DFT results

With optB86b-vdW, we obtain for TlAgMgCl₆ [P312] a unit cell volume (Z = 1) of 221.8 Å³.